First-principles data

r2SCAN+U run on Ag3Cr(PO4)2 (space group C2/m) finished: total magnetic moment = 0.00 μB/formula unit
r²SCAN run on monoclinic Li3CaSiN3 (space group #12) finished: total magnetic moment = 0.00 μB/formula unit
r2SCAN+rVV10 run on KRh2Sb2 (space group I4/mmm) finished: total magnetic moment = 0.00 μB/formula unit
PBE0 run on triclinic Pb8Ge7VF48 (space group #2) (remark: the magnetic order is undecided) finished: total magnetic moment = 1.00 μB/formula unit
r2SCAN+rVV10 run on WRe3S6Te2 (space group P3m1) (remark: another spin order may be lower) finished: total magnetic moment = 1.51 μB/formula unit
r2SCAN+rVV10 run on Li4PCl (space group I41/a) finished: total magnetic moment = 0.00 μB/formula unit
r2SCAN+rVV10 run on maricite NaMnPO4 (remark: not the ground state) finished: total magnetic moment = 5.00 μB/formula unit
r²SCAN run on orthorhombic barium copper oxide Ba2CuO3 (space group #71) finished: total magnetic moment = 0.00 μB/formula unit
r²SCAN run on ZnS2O7 (space group P21/c) finished: total magnetic moment = 0.00 μB/formula unit
r²SCAN run on orthorhombic barium calcium copper fluoride BaCaCuF6 (space group #74) finished: total magnetic moment = 0.00 μB/formula unit
PBEsol run on tetragonal Ti2WFe3 intermetallic (space group #123) (remark: another spin order may be lower) finished: total magnetic moment = 1.57 μB/formula unit
HSE06+D3 run on hexagonal cesium platinum gallium antimonide Cs3PtGa2Sb3 (space group #189) finished: total magnetic moment = 0.00 μB/formula unit
r2SCAN+rVV10 run on CoSiSe (space group P21/c) finished: total magnetic moment = 0.00 μB/formula unit
r²SCAN run on tetragonal cobalt aluminum silicide Co4Al3Si (space group #123) finished: total magnetic moment = 1.59 μB/formula unit
r²SCAN run on tetragonal Sr4CuZnW2O12 (space group #83) finished: total magnetic moment = 0.00 μB/formula unit
PBEsol run on cubic yttrium nickel antimonide Y3Ni3Sb4 (space group #220) finished: total magnetic moment = 0.00 μB/formula unit
WC run on tetragonal Hf2FeCoAl8 intermetallic (space group #139) (remark: another spin order may be lower) finished: total magnetic moment = 1.00 μB/formula unit
r²SCAN run on hexagonal uranium iridium boride UIr3B2 (space group #191) (remark: other calculations of this phase find no net moment) finished: total magnetic moment = 2.08 μB/formula unit
r²SCAN run on tetragonal lithium aluminum titanium oxide LiAlTiO4 (space group #91) finished: total magnetic moment = 0.00 μB/formula unit
r²SCAN run on rhombohedral aluminum carbide Al7C (space group #166) finished: total magnetic moment = 0.00 μB/formula unit
PBE run on hexagonal CoCu intermetallic (space group #187) finished: total magnetic moment = 1.70 μB/formula unit
r²SCAN run on orthorhombic manganese cobalt germanide MnCo3Ge2 (space group #51) finished: total magnetic moment = 3.05 μB/formula unit
r2SCAN+rVV10 run on triclinic SrCd2TeO6 (space group #2) finished: total magnetic moment = 0.00 μB/formula unit
PBEsol+SOC run on orthorhombic NbCo2 intermetallic (space group #71) finished: total magnetic moment = 1.51 μB/formula unit
r2SCAN+D4 run on alpha-GeTe finished: total magnetic moment = 0.00 μB/formula unit
r²SCAN run on monoclinic magnesium beryllium sulfide MgBe7S8 (space group #5) finished: total magnetic moment = 0.00 μB/formula unit
r²SCAN run on Mg8V5O16 (space group P1) finished: total magnetic moment = 1.00 μB/formula unit
PBEsol run on CoCu3 (space group Pm-3m) (remark: another spin order may be lower) finished: total magnetic moment = 1.21 μB/formula unit
HSE06 run on NiS2F2 (space group C2/m) (remark: another spin order may be lower) finished: total magnetic moment = 1.85 μB/formula unit
LDA run on tetragonal CrCo2Al intermetallic (space group #139) (remark: another spin order may be lower) finished: total magnetic moment = 3.00 μB/formula unit
r²SCAN run on cubic magnesium scandium nitride MgSc3N3 (space group #217) finished: total magnetic moment = 0.00 μB/formula unit
r²SCAN run on cubic LuCd2Al intermetallic (space group #225) finished: total magnetic moment = 0.00 μB/formula unit